Compound, Symmetry, Case, Theory, Remark, Result
Ni3RuSc2, "P6_3/mmc, no. 194", -, r2SCAN, -, calculated band gap 0.00 eV
CaTi3Bi4, Fmmm, -, r2SCAN, -, ΔHf -0.47 eV atom⁻¹
LuNb2ScSi2, "P2_1/m, no. 11", -, r²SCAN+SOC, doubtful: it includes the strain energy of another functional's geometry, total-energy difference E − E(ordered P4mm) -4.045 meV atom⁻¹
La2GeO2S3, Pnma, -, r2SCAN, -, modulus of rigidity 41.3 GPa; elastic modulus 104 GPa; lateral contraction ratio ν 0.26; density ρ 5.03 g cm⁻³; modulus of hydrostatic compression 72.8 GPa; universal anisotropy index A^U 0.15
spinel Cr2Se4Zn, -, -, r2SCAN, -, minimum Zn–Se interatomic distance 2.45 Å; minimum Cr–Se interatomic distance 2.54 Å
RhSiSnY2, "C2/m, no. 12", -, r2SCAN, -, total DOS at the Fermi energy calculated with SOC 0.52 per eV per atom
AuHK, "C2/m, no. 12", -, r²SCAN shifted to the HSE06 gap, -, calculated excess of the optical onset over the energy gap 0.26 eV; optical absorption edge at 10 μm⁻¹ (direct transitions only) 3.58 eV; absorption coefficient at 589 nm from direct transitions 2.8 per μm; ideal solar cell efficiency for a 0.5 μm thick absorber with direct absorption only 22.7 %
ordered Ga0.8Al0.2As0.6Sb0.4, "Imm2, no. 44", at a pressure of 2 GPa, PBEsol, -, calculated minimum vertical band gap 0.346 eV
"hexagonal AlN(10-10) with a cubic ScB12(111) overlayer, coincidence cell 2", -, -, r²SCAN+rVV10, -, closest atomic contact across the interface 1.51 Å
CaMnN4Nb2, "Cmcm, no. 63", -, r2SCAN, -, calculated band gap 0.00 eV
Co2MgMn2O8, "Imm2, no. 44", -, r²SCAN+U and HSE06, signs depend on the cell's orientation, piezoelectric charge constant (d15) 2.7 pC/N; piezoelectric charge constant (d24) -3.4 pC/N; piezoelectric charge constant (d31) 1.7 pC/N; piezoelectric charge constant (d32) -1.2 pC/N; piezoelectric charge constant (d33) -0.3 pC/N
BBe2H3O5, "P1, no. 1", "two-dimensional structure, 1-layer", rVV10, -, energy of cleavage 2.01 J m⁻²